DFT results

Task: estimate the r2SCAN result for HfCrIn5 in P4/mmm.
Answer: elastic stiffness C11 109 GPa, elastic stiffness C12 31.7 GPa, elastic stiffness C13 64.9 GPa, elastic stiffness C33 95.6 GPa, elastic stiffness C44 34.7 GPa and elastic stiffness C66 25.9 GPa

Q: What does r2SCAN+rVV10 give for monoclinic Ba2SiTe2S2 in #11?
A: The elastic stiffness C11 is 52.8 GPa, the elastic stiffness C12 is 19.3 GPa, the elastic stiffness C13 is 21.7 GPa, the elastic stiffness C22 is 64.6 GPa, the elastic stiffness C23 is 19.1 GPa and the elastic stiffness C33 is 56.0 GPa.

Task: estimate the r2SCAN+rVV10 result for Ta2MoSeS5 in Cm.
Answer: elastic stiffness C11 206 GPa, elastic stiffness C12 58.0 GPa, elastic stiffness C13 8.5 GPa, elastic stiffness C22 202 GPa, elastic stiffness C23 7.7 GPa and elastic stiffness C33 48.5 GPa

Q: What does r2SCAN+rVV10 give for triclinic C11H12ClO4P in #2?
A: The elastic stiffness C11 is 29.0 GPa, the elastic stiffness C12 is 8.3 GPa, the elastic stiffness C13 is 10.1 GPa, the elastic stiffness C22 is 22.4 GPa, the elastic stiffness C23 is 9.1 GPa and the elastic stiffness C33 is 18.9 GPa.

Task: estimate the r2SCAN result for hexagonal AlCaGe in #194.
Answer: elastic stiffness C11 132 GPa, elastic stiffness C12 47.8 GPa, elastic stiffness C13 29.4 GPa, elastic stiffness C33 57.5 GPa and elastic stiffness C44 45.9 GPa

Task: estimate the r2SCAN+rVV10 result for C14H20O4 in P-1.
Answer: elastic stiffness C45 0.3 GPa, elastic stiffness C46 0.7 GPa and elastic stiffness C56 -0.6 GPa

Task: estimate the r2SCAN result for monoclinic NbSc5N6 in #12.
Answer: elastic stiffness C44 180 GPa, elastic stiffness C55 179 GPa, elastic stiffness C66 178 GPa, elastic stiffness C15 -0.5 GPa, elastic stiffness C25 1.8 GPa and elastic stiffness C35 -0.4 GPa

Task: estimate the r2SCAN+rVV10 result for monoclinic CrBa5N5 in #12.
Answer: elastic stiffness C44 6.8 GPa, elastic stiffness C55 18.0 GPa, elastic stiffness C66 30.6 GPa, elastic stiffness C15 0.4 GPa, elastic stiffness C25 -2.2 GPa and elastic stiffness C35 5.0 GPa

Q: What does r2SCAN give for monoclinic TiP4O12 in #15?
A: The elastic stiffness C11 is 108 GPa, the elastic stiffness C12 is 19.8 GPa, the elastic stiffness C13 is 2.6 GPa, the elastic stiffness C22 is 69.7 GPa, the elastic stiffness C23 is 6.3 GPa and the elastic stiffness C33 is 51.0 GPa.

Q: What does r2SCAN+rVV10 give for C8H12Cl2CuN6 in P21/c?
A: The elastic stiffness C46 is 3.0 GPa.

Task: estimate the r2SCAN result for La6C2NF3 in C2/m.
Answer: elastic stiffness C11 157 GPa, elastic stiffness C12 54.1 GPa, elastic stiffness C13 60.2 GPa, elastic stiffness C22 155 GPa, elastic stiffness C23 58.9 GPa and elastic stiffness C33 102 GPa

Task: estimate the r2SCAN result for tetragonal Ga4AgPd3Sr2 in #115.
Answer: elastic stiffness C11 118 GPa, elastic stiffness C12 47.4 GPa, elastic stiffness C13 77.2 GPa, elastic stiffness C33 98.2 GPa, elastic stiffness C44 29.0 GPa and elastic stiffness C66 10.6 GPa

Task: estimate the r2SCAN result for monoclinic RhAsP in #14.
Answer: elastic stiffness C46 -26.3 GPa

Q: What does r2SCAN+U give for triclinic Mg3V5O16B4 in #1?
A: The elastic stiffness C24 is -4.6 GPa, the elastic stiffness C25 is 1.5 GPa, the elastic stiffness C26 is -2.6 GPa, the elastic stiffness C34 is 8.3 GPa, the elastic stiffness C35 is 0.8 GPa and the elastic stiffness C36 is -3.4 GPa.

Q: What does r2SCAN give for orthorhombic Pt2Rh2Ru in #71?
A: The elastic stiffness C44 is 178 GPa, the elastic stiffness C55 is 103 GPa and the elastic stiffness C66 is 171 GPa.

Task: estimate the r2SCAN+rVV10 result for rhombohedral Sn3Te4 in #166.
Answer: elastic stiffness C11 53.8 GPa, elastic stiffness C12 30.1 GPa, elastic stiffness C13 23.2 GPa, elastic stiffness C33 38.0 GPa, elastic stiffness C44 8.8 GPa and elastic stiffness C14 -2.1 GPa

Task: estimate the r2SCAN result for triclinic BiIn2Au8 in #2.
Answer: elastic stiffness C11 76.6 GPa, elastic stiffness C12 69.8 GPa, elastic stiffness C13 72.8 GPa, elastic stiffness C22 164 GPa, elastic stiffness C23 91.2 GPa and elastic stiffness C33 125 GPa

Q: What does r2SCAN give for monoclinic Sc5TeSe5 in #12?
A: The elastic stiffness C44 is 30.9 GPa, the elastic stiffness C55 is 55.5 GPa, the elastic stiffness C66 is 32.1 GPa, the elastic stiffness C15 is -13.2 GPa, the elastic stiffness C25 is 1.3 GPa and the elastic stiffness C35 is 18.6 GPa.

Q: What does r2SCAN+rVV10 give for monoclinic BeCN2 in #8?
A: The elastic stiffness C44 is 204 GPa, the elastic stiffness C55 is 67.4 GPa, the elastic stiffness C66 is 26.2 GPa, the elastic stiffness C15 is -14.0 GPa, the elastic stiffness C25 is -44.8 GPa and the elastic stiffness C35 is -183 GPa.

Task: estimate the r2SCAN+rVV10 result for monoclinic C10H8CdN2O2S2 in #14.
Answer: elastic stiffness C46 -0.5 GPa

Q: What does r2SCAN give for cubic AlHfAu2 in #225?
A: The elastic stiffness C11 is 170 GPa, the elastic stiffness C12 is 153 GPa and the elastic stiffness C44 is 43.7 GPa.

Q: What does r2SCAN give for trigonal Sn2MgY6S14 in #143?
A: The elastic stiffness C11 is 109 GPa, the elastic stiffness C12 is 40.0 GPa, the elastic stiffness C13 is 47.7 GPa, the elastic stiffness C33 is 87.5 GPa, the elastic stiffness C44 is 36.2 GPa and the elastic stiffness C14 is 2.9 GPa.

Q: What does r2SCAN give for Zr4InSnC2 in P-6m2?
A: The elastic stiffness C11 is 257 GPa, the elastic stiffness C12 is 71.7 GPa, the elastic stiffness C13 is 71.7 GPa, the elastic stiffness C33 is 243 GPa and the elastic stiffness C44 is 87.6 GPa.

Task: estimate the r2SCAN+rVV10 result for orthorhombic InScBa2S5 in #36.
Answer: elastic stiffness C11 103 GPa, elastic stiffness C12 26.9 GPa, elastic stiffness C13 36.3 GPa, elastic stiffness C22 65.1 GPa, elastic stiffness C23 33.4 GPa and elastic stiffness C33 76.5 GPa